First-principles data

At the r2SCAN meta-GGA level, Mg2Ge2As3P in #5 (temperature: 600 K) shows a lattice thermal conductivity κL of 6.5 W/(m K), a kL (no isotope scattering) of 6.5 W/(m K), a lattice thermal conductivity at a grain size of 100 nm of 3.6 W/(m K), a lattice thermal diffusivity of 3.8 mm²/s, a volumetric heat capacity at constant volume of 1.69 MJ/(m³ K) and a Cv-weighted anharmonic phonon linewidth as % of frequency of 1.9.
At the r2SCAN meta-GGA level, CaIn in Cmmm shows a shortest In–In bond length of 3.13 Å and a Ca–In nearest-neighbor distance of 3.33 Å.
At the r²SCAN+U and HSE06 level, SrMnN2 in #14 shows a highest longitudinal-optic (LO) polar mode frequency of 711 cm-1.
According to r2SCAN meta-GGA, Cs3RbZn2Ge2 in #6 has an electron density-of-states effective mass of 0.71 m0, an effective density of states at the conduction band edge at room temperature of 1.5e+19 cm⁻³, an energy separation to the next conduction band of 0.22 eV, a hole eff. mass of 0.99 m0, a density of states effective mass of holes of 1.1 m0 and an effective valence band density of states (300 K) of 2.9e+19 cm⁻³.
At the r²SCAN+rVV10 level, Pd5RhSe12 in C2/m shows a Vzz at the Rh nucleus of 4.07 ×10²¹ V/m² and an EFG asymmetry (Rh) of 0.02.
According to r2SCAN meta-GGA, Pd5InAl2 in #139 has a calculated bandgap energy of 0.0 eV.
At the r²SCAN+rVV10 level, C12H10N2S2 in #4 shows an electron density-of-states effective mass of 15 m0, an effective density of states at the conduction band edge at room temperature of 1.5e+21 cm⁻³, an energy separation to the next conduction band of 0.00 eV, a hole eff. mass of 6.8 m0, a density of states effective mass of holes of 5.2 m0 and an effective valence band density of states (300 K) of 2.9e+20 cm⁻³.
According to r2SCAN meta-GGA, fluornatrocoulsellite (Na3CaMg3AlF14) has a specific heat at constant volume at 298 K of 0.955 J/g·K.
At the r2SCAN meta-GGA level, RbPt2S3 in #166 shows an energy above the hull (EAH) of 0.0 meV atom⁻¹, an energy of cohesion of 4.32 eV atom⁻¹, a density of 6.47 g/cc and a DFT+SOC formation energy of -0.805 eV atom⁻¹.
At the r²SCAN+rVV10 level, CdAl4Sb4S(01-120) surface in #160 (outermost layer Al4Sb4, subsurface CdS, from the bulk band edges) shows a CBM depth below vacuum of 3.9 eV.
According to r2SCAN meta-GGA, SmOs2 in #194 has an interband part of Im ε(ω) at a photon energy of 3 eV of 20 and an interband part of Im ε(ω) at a photon energy of 5 eV of 10.
At the r²SCAN+rVV10 level, Na2TlSnBr6 in #146 shows an in-plane (ab) hole effective mass of 2.8 m0 and a c-axis hole mass mh,c of 4.5 m0.
At the r²SCAN+rVV10 level, NaSr2LaS4 in #10 shows a splitting of the top two valence bands of 0.00 eV.
At the r2SCAN meta-GGA level, In4Se3S2 in #12 shows an average DOS within approximately ±0.4 eV of the Fermi level of 0.233 states/eV per atom.
According to HSE06+SOC, the GaAs0.6875Sb0.3125–Al0.875Ga0.125As0.3125Sb0.6875 heterointerface, coherently strained to (001)-oriented GaAs0.6875Sb0.3125 has a conduction band offset of Al0.875Ga0.125As0.3125Sb0.6875 with respect to GaAs0.6875Sb0.3125 of 0.365 eV, a valence band offset of GaAs0.6875Sb0.3125 with respect to Al0.875Ga0.125As0.3125Sb0.6875 of -0.0118 eV, a calculated Eg(GaAs0.6875Sb0.3125) of 0.819 eV and a calculated Eg(Al0.875Ga0.125As0.3125Sb0.6875) of 1.17 eV.
According to r²SCAN+U, NaTlNiF6 in #163 (temperature: 300 K) has a lattice thermal conductivity κL of 1.7 W/(m K), a kL (no isotope scattering) of 1.7 W/(m K), a lattice thermal conductivity at a grain size of 100 nm of 1.5 W/(m K), a lattice thermal diffusivity of 0.64 mm²/s, a volumetric heat capacity at constant volume of 2.63 MJ/(m³ K) and a Cv-weighted anharmonic phonon linewidth as % of frequency of 4.3.
According to r²SCAN+rVV10, Cs4CeY3S8 in #166 has a mean Bader charge on cesium atoms of 0.79 e, a mean Bader charge on cerium atoms of 1.88 e, a mean Bader charge on yttrium atoms of 2.04 e and a mean Bader charge on sulfur atoms of -1.39 e.
According to r²SCAN+U, K2UWO6 in #139 has a number of electrons in occupied 5d states per W atom of 3.2, a band center ε_5d − E_VBM of occupied W states of -4.94 eV, a number of electrons in occupied 2p states per O atom of 4.8 and a band center ε_2p − E_VBM of occupied O states of -3.85 eV.
According to r2SCAN meta-GGA, Zn3Ga3O8 in #166 has a bulk modulus B0 of 187 GPa.
According to HSEsol, LaGaTe2 in #11 has a calculated smallest direct band-gap energy Eg,dir of 1.50 eV, a calculated Eg^SOC of 1.37 eV, a density of 6.75 g/cc and a formation energy with respect to competing phases of 9 meV atom⁻¹.
According to HSE06+D3(BJ), Nb2W2S7Te in #156 has a calculated bandgap energy of 0.0 eV.
At the r²SCAN+rVV10 level, the titanium aluminide (101)/calcium oxide (100) interface (remark: this method failed a lab check: work of separation) shows a work of interfacial separation of 1.05 J m-2.
At the r2SCAN meta-GGA level, Sc2Ni4Pd2B in #123 shows a shear elastic modulus of 55.7 GPa, a Young's modulus of 151 GPa, a Poisson's ratio (μ) of 0.35, a density of 7.87 g/cc, a bulk modulus of 170 GPa and an elastic anisotropy (universal index) of 0.30.
According to r2SCAN meta-GGA, EuAgP in P63/mmc has an interband part of Im ε(ω) at a photon energy of 0.5 eV of 15, an interband part of Im ε(ω) at a photon energy of 0.75 eV of 12, an interband part of Im ε(ω) at a photon energy of 1 eV of 6.7, an interband part of Im ε(ω) at a photon energy of 1.25 eV of 4.0, an interband part of Im ε(ω) at a photon energy of 1.5 eV of 3.2 and an interband part of Im ε(ω) at a photon energy of 2 eV of 4.6.
According to HSE06 hybrid DFT, K3AmO4 in #13 has a calculated smallest direct band-gap energy Eg,dir of 2.29 eV.
At the r2SCAN meta-GGA level, EuRhAl4Si2 in #123 (remark: metallic, and in good metals electrons carry most of the heat) shows a Pugh's ductility index (B/G) of 1.77, a longitudinal sound velocity of 5.98 km/s, a speed of sound (transverse waves) of 3.39 km/s, an average elastic wave velocity vm of 3.77 km/s, a TD of 429 K and a minimum lattice thermal conductivity of 1.0 W/(m K).
According to r2SCAN meta-GGA, Sc3As2 in #62 has an electron-phonon coupling parameter λep of 0.24, a proportion of the total e-ph coupling strength λ carried by the three lowest-lying branches of 10 %, a superconducting critical temperature Tc of 0.00 K, a superconducting Tc from anisotropic theory of 0.00 K, a renormalized Sommerfeld coefficient γ0(1 + λep) of 8.7 mJ/(K² mol of formula units) and a total density of states at EF (spin up + spin down) of 0.59 per eV per atom.
At the r2SCAN meta-GGA level, the (01-12) surface of Ca3Y3ScS8 in R-3m (ending in CaYScS4 over S) shows an E_vac − EF of 2.9 eV.
At the r2SCAN meta-GGA level, V2SiMoC4 in #156 shows a lowest q = 0 optical phonon frequency ν_opt (minus sign if imaginary) of 89.16 cm-1.
At the r2SCAN meta-GGA level, ScTi2Co in #11 shows a mean separation ⟨d⟩ between scandium and its 2 closest neighbors of 2.621 Å.
At the r2SCAN meta-GGA level, a dilute Pd solute in Mo3Al8 in #12 (remark: it replaces Mo; with a chemical potential of -0.94 eV for the replaced atom) shows a dissolution energy from the elemental solute of -1.00 eV.
At the r2SCAN meta-GGA level, Ba2Pt2Sn in #71 shows a Fermi-level density of states of 0.52 per eV per atom.